Calculated properties

antiperovskite Sc3InN (space group Pm-3m, #221) / CHGNet 0.3.0 (machine-learned potential) / cell volume: 89.49 Å³ / number of atoms in the cell: 5
BaSn3O4 (space group P-62c, #190) / MACE-MPA-0 (machine-learned potential) / volume of the unit cell: 321.2 Å³ / number of formula units Z: 2 / volume per atom: 20.08 Å³
CoAg2Al2 (space group Fmmm) / GGA-PBEsol / volume of the conventional unit cell (Z = 4): 302.1 Å³ / volume per atom: 15.10 Å³
RbAlS2 (space group C2/c) / r2SCAN-L / cell volume V: 444.2 Å³ / number of atoms in the cell: 16 / volume per atom: 27.76 Å³
Pt2B (space group P4/mmm) / SevenNet-l3i5 (machine-learned potential) / cell volume (3 atoms): 40.12 Å³
strontium orthostannate (Sr2SnO4) (space group Fddd, #70) / mBEEF / conventional cell volume: 1008 Å³ / number of formula units Z: 8
YCuZn5 (space group P4/mmm, #123) / PET-OMat-S (machine-learned potential) / unit cell volume (7 atoms): 124.4 Å³
CaAgBi2 (space group P4/nmm, #129) / r2SCAN+rVV10 / cell volume V: 213.9 Å³ / number of atoms in the cell: 8
ZnPd3 (space group I4/mmm) / PET-OMat-S (machine-learned potential) / unit-cell volume (8 atoms): 119.9 Å³
CaGaN (space group P4/nmm, #129) / PET-MAD-S 1.6 (machine-learned potential) / volume of the conventional unit cell: 95.46 Å³ / number of formula units Z: 2 / volume per atom: 15.91 Å³
Tl3Ce2ZrSe6 (space group C2/m) / r2SCAN+rVV10 / unit cell volume (24 atoms): 699.1 Å³
LaScSe2 (space group P4/mmm, #123) / HISS+SOC / cell volume (Z = 1): 99.05 Å³
Ca4Mg4SeSTe6 (space group Pm, #6) / GGA-PBEsol / volume of the conventional unit cell: 528.7 Å³ / number of atoms in the cell: 16
Fe (space group I4/mmm) / EAM (force field) (remark: doubtful) / volume of the unit cell (2 atoms): 23.89 Å³ / volume per atom: 11.94 Å³
tin(IV) selenide (SnSe2) (space group Fdd2, #43) / DFT-LDA / unit cell volume: 687.5 Å³ / number of formula units Z: 8 / volume per atom: 28.64 Å³
Ta3V2 (space group Fmmm, #69) / HSE12 / unit cell volume (20 atoms): 323.2 Å³ / volume per atom: 16.16 Å³
Li2ClBr (space group P3m1) / GGA-PBEsol / unit cell volume (4 atoms): 89.09 Å³
ScAlN2 (space group C2/m, #12) / MACE-MPA-0+D3(BJ) (machine-learned potential) / unit cell volume: 157.7 Å³ / number of formula units Z: 4 / volume per atom: 9.855 Å³
HfMnSn2 (space group Cm, #8) / r²SCAN / unit cell volume (Z = 22): 1804 Å³ / volume per atom: 20.50 Å³
rutile TiO2 (space group P42/mnm) / GGA-PBE / volume of the conventional unit cell: 64.00 Å³ / number of formula units Z: 2
Hf2Zr2CuAu (space group P4/mmm, #123) / r²SCAN / unit cell volume: 119.1 Å³ / number of formula units Z: 1
MoPd2 (space group Cmcm, #63) / GGA-PBEsol / unit-cell volume: 174.7 Å³ / number of formula units Z: 4
CuGaCl4 (space group I-4, #82) / WC / unit cell volume: 291.4 Å³ / number of atoms in the cell: 12
Ti3MoPt (space group Cmcm, #63) / SevenNet-0 (machine-learned potential) / unit-cell volume (Z = 4): 316.8 Å³